DFT results

HfNiCuSi2 (space group I-4m2); r2SCAN; field gradient Vzz (Si) 0.78 ×10²¹ V/m²; field gradient's asymmetry (Si) 0.95
Ti$_{2}$ZrHfSi$_{2}$ (space group Cm, #8); PBEsol (remark: without LO-TO splitting); highest zone-center phonon 397 cm⁻¹
ScBiS$_{3}$ (space group P2$_{1}$/m, #11); r2SCAN; volume 24.9 Å³ per atom
Bi$_{2}$BeK$_{4}$ (space group R$\bar{3}$m, #166); r2SCAN+rVV10; nearest neighbours (Be–Bi) 2.33 Å; nearest neighbours (K–Bi) 3.54 Å; nearest neighbours (K–Be) 3.62 Å
In0.5625Al0.4375As/GaAs0.25P0.0625Sb0.6875 on InP(001); HSE06 with spin–orbit coupling; electron barrier from the first layer into the second 0.159 eV; hole barrier from the first layer into the second -0.779 eV; calculated first layer's gap 1.293 eV; calculated second layer's gap 0.673 eV
C$_{10}$H$_{24}$N$_{2}$O$_{2}$ (space group P2$_{1}$, #4); r2SCAN+rVV10; electron density of states mass 2.5 m_e; effective density of conduction states at 300 K 1e+20 per cm³; distance to the next conduction band 0.50 eV; hole mass 27 m_e; hole density of states mass 22 m_e; effective density of valence states at 300 K 2.5e+21 per cm³
NbUCaO$_{6}$ (space group P$\bar{3}$1c, #163); r2SCAN+U shifted to the HSE06 gap; refractive index at long wavelengths 2.05; electronic permittivity 4.22; refractive index at 589 nm 2.11; birefringence at long wavelengths 0.231; birefringence at 589 nm 0.256; Abbe number 28
Ti$_{3}$ZrN$_{4}$ (space group Cmmm, #65); r2SCAN; resistivity rise at 300 K 0.42 % per K; resistivity at 77 K 1.9 μΩ cm; resistivity of 8nm wire along best of three axes at 300 K 25 μΩ cm; current weighted mean free path at 300 K 3.4 nm; Drude lifetime at 300 K 4.5 fs; electronic thermal conductivity by Wiedemann Franz at 300 K 35 W/(m K)